compound; space group; theory; shear modulus [GPa]; Young's modulus [GPa]; Poisson's ratio; ρ [g cm⁻³]; bulk modulus of elasticity [GPa]; universal anisotropic index
MnPd8Cu2; C2/m; DFT-r2SCAN; 55.5; 150; 0.35; 10.9; 172; 1.6